First-principles data

cubic CaMgAgGa [F$\bar{4}$3m, no. 216], Li$_\text{Ag}$, sublattice concentration 1/8 by PBEsol -> ΔE$_{sub}$ 0.10 eV
monoclinic Sc$_{4}$Zr [C2/m, no. 12], Hf$_\text{Sc}$, sublattice concentration 1/24 by PET-OMAD-S (machine-learned potential) -> ΔE$_{sub}$ 0.05 eV